Formula	Space group	Theory	Pugh's ratio B/G	Longitudinal wave velocity [km s⁻¹]	v_t [km s⁻¹]	Average speed of sound [km s⁻¹]	Debye temperature (Θ_D) [K]	Minimum lattice thermal conductivity [W m⁻¹ K⁻¹]
Ba₂MnCrO₆	C2/m	r²SCAN+U	3.13	4.70	2.22	2.50	311	0.89
YAgW₂O₈	P2/c	DFT-r2SCAN	2.90	4.54	2.20	2.48	316	0.91